Calculated properties

sodium bromide (Cmcm) by PBEsol -> unit-cell volume (Z = 4) 219.9 Å³